| compound | space group | case | theory | remark | result |
|---|---|---|---|---|---|
| La2Y3In4 | P2_1/c, No. 14 | - | r2SCAN | - | plasma energy 1.23 eV; r.m.s. Fermi speed 1.72 ×10⁵ m/s; interconnect figure of merit ρλ 59.9 ×10⁻¹⁶ Ω m²; minimum plasma frequency 1.01 eV; largest principal plasma frequency 1.45 eV; ρλ product along the best axis 47.5 ×10⁻¹⁶ Ω m² |
| V2W3O12 | Pbcn, No. 60 | - | r2SCAN | - | computed electronic band gap 0.36 eV |
| C2H3AuClN | P21/m | at 1 GPa | SevenNet-l3i5+D3(BJ) (machine-learned potential) | - | volume per atom 12.7 A^3/atom |
| In3CrO6 | R-3, No. 148 | T = 600 K | r2SCAN+U | - | frequency ω at which the normalized cumulative κL of 100 nm grains reaches 50% 71 cm⁻¹; frequency ω at which the normalized cumulative κL of 100 nm grains reaches 90% 160 cm⁻¹ |
| hcp argon | - | at a pressure of 4 GPa | PET-OMat-S+D3(BJ) (machine-learned potential) | - | lowest Γ-point phonon frequency excluding acoustic modes (imaginary reported as negative) 62.63 cm⁻¹ |
| SbOF3 | Immm | - | r2SCAN+rVV10 shifted to the HSE06 gap | - | direct absorption onset at α = 1 μm⁻¹ 4.26 eV; computed absorption onset relative to the band gap 0.51 eV; direct absorption onset at α = 10 μm⁻¹ 5.64 eV; direct contribution to the absorption coefficient at 589 nm 0.00 per μm; ideal solar cell efficiency for a 0.5 μm thick absorber with direct absorption only 0.0 % |
| Ni3O2(BO3) | Pbam, No. 55 | - | r2SCAN+U | - | volume per atom 9.1 A^3/atom |
| K4Ce3HfSe8 | R-3m, No. 166 | - | r2SCAN+rVV10 | - | total magnetic moment per atom 0.24 μ_B/atom |
| cotunnite hafnia | - | free holes | r2SCAN with spin–orbit coupling | - | thermopower S with 1e+18 carriers/cm³ at 600 K 772 uV/K; thermopower S with 1e+19 carriers/cm³ at 600 K 575 uV/K; thermopower S with 1e+20 carriers/cm³ at 600 K 380 uV/K; thermopower S with 1e+21 carriers/cm³ at 600 K 203 uV/K |
| Li2BiSbSe4 | P21/m | - | HSE06 | - | computed electronic band gap 1.65 eV |
| MgBi4O8 | P-1, No. 2 | - | PBEsol | - | lowest Γ-point phonon frequency excluding acoustic modes (imaginary reported as negative) 54.32 cm⁻¹ |
| Cmcm InPO4(010) on Fm-3m CaO(100) | - | - | r2SCAN+rVV10 with HSE06 band edges | - | valence band offset (InPO4 relative to CaO) -2.98 eV; conduction band offset (InPO4 relative to CaO) -3.76 eV |
| BaSeO4 | P21/c | at 300 K | r2SCAN | - | volumetric heat capacity at constant volume 1.90 MJ/(m³ K) |
| Ba7Pd(BO3)6 | R-3, No. 148 | - | r2SCAN with spin–orbit coupling | The holes are so heavy that they may hop rather than move in bands, which the calculation assumes | relaxation-time-normalized electrical conductivity of the undoped crystal parallel to the a axis at 900 K 1.9e-05 ×10¹⁸ per Ω m s; σcc/τ at zero doping and T = 900 K 2.7e-05 ×10¹⁸ per Ω m s |
| Li6AuSn | R-3m, No. 166 | - | r2SCAN | - | plasma energy 4.32 eV; r.m.s. Fermi speed 6.80 ×10⁵ m/s; interconnect figure of merit ρλ 19.3 ×10⁻¹⁶ Ω m²; minimum plasma frequency 2.91 eV; largest principal plasma frequency 4.87 eV; ρλ product along the best axis 15.6 ×10⁻¹⁶ Ω m² |
| Cu2CdGeTe2Se2 | Fmm2, No. 42 | substitutional Pr on the Cd site | HSE06 | 4f levels left out | (+/0) thermodynamic transition level above the valence band edge 0.59 eV; (+/0) thermodynamic transition level below the conduction band edge 0.02 eV |